Computed values

[r²SCAN] CaCu3Ge4O12 (Im-3): E_f = -1.65 eV per atom
[r²SCAN] CaCu7O12 (Im-3): E_f = -0.86 eV per atom